With rVV10, we obtain for rock-salt KCl (Fm-3m) a length of lattice vector a of 6.237 angstrom. In the lab, KCl (Fm-3m) shows a = 6.293 Å (sylvite).